CaPd6Sb (#123); r2SCAN; reflectance at a wavelength of 450 nm 56 %; reflectance at a wavelength of 550 nm 59 %; reflectance at a wavelength of 633 nm 60 %; reflectance at a wavelength of 650 nm 60 %